Formula; Symmetry; Method; Remark; Result
FeNbBr6; C2; PBE+U; -; ρ 3.68 g/cm3
zinc-blende SiGe; F-43m; DFT-PBE; doubtful; average linear CTE at room temperature 4.973 10⁻⁶/K